Compound & Symmetry & System & Method & Result \\
\hline
NiAs-type MoN & P6$_3$/mmc, hexagonal & (0001) face, N-terminated, with Mo beneath and, on the other side, Mo-terminated, with N beneath & DFT-r2SCAN & average surface energy of the two slab faces 3.34 J m-2; tensile surface stress averaged over both faces and all in-plane directions -2.1 N/m \\
ZnGe3O4 & Pmm2 & - & r2SCAN+rVV10 & lowest Γ-point phonon frequency excluding acoustic modes (imaginary reported as negative) -133.2 cm⁻¹ \\
LaPtH$_5$ (lanthanum platinum hydride) & C2/c, monoclinic & - & DFT-r2SCAN & plasma energy ħω_p 1.61 eV; v$_F$,rms 3.44 ×10⁵ m/s; product of resistivity and mean free path 74.5 ×10⁻¹⁶ Ω m²; plasma frequency along the direction where it is lowest 1.18 eV; ω$_p$,max 2.10 eV; ρλ along the most favorable axis 61.5 ×10⁻¹⁶ Ω m² \\
Sc$_2$SiTe & R$\bar{3}$m, rhombohedral & - & r2SCAN+D3(BJ) & DOS near E$_F$ (about ±0.4 eV) 0.192 states/eV per atom \\
CuP4Se3Cl & P21/c & - & r2SCAN+rVV10 & calculated min. direct gap 1.72 eV \\
ZrS$_2$ (zirconium sulfide) & Fd$\bar{3}$m, cubic & - & LAK & calculated lowest direct band-gap energy E$_{dir}$ 1.049 eV \\
Y$_2$Fe$_2$RhIr$_2$B$_4$ & Fmmm, orthorhombic & - & DFT-r2SCAN & Y 4d contribution to N(E$_F$) in states per eV per Y atom 0.48; Fe 3d contribution to N(E$_F$) in states per eV per Fe atom 1.04; Rh 4d contribution to N(E$_F$) in states per eV per Rh atom 0.35; Ir 5d contribution to N(E$_F$) in states per eV per Ir atom 0.35; B 2p contribution to N(E$_F$) in states per eV per B atom 0.20 \\
ordered Sr$_{0.5}$Ca$_{0.5}$La & R3m, rhombohedral & - & DFT-r2SCAN & total magnetic moment per atom 0.1 Bohr magnetons per atom \\